DFT results

CaIn [Pm-3m], on the lattice of CaLi | HSE06 | elastic stiffness constant C44: 24.24 GPa | isotropic aggregate VP: 3.282 km/s | isotropic aggregate VS: 2.078 km/s | Debye temperature (elastic): 213.4 K
YAgAl [P6₃/mmc] | PET-OMat-S (machine-learned potential) | elastic stiffness constant C44: 32.59 GPa | Poisson's ratio (Hill): 0.287 | isotropic aggregate VP: 4.572 km/s | isotropic aggregate VS: 2.499 km/s | Debye temperature (elastic): 296.9 K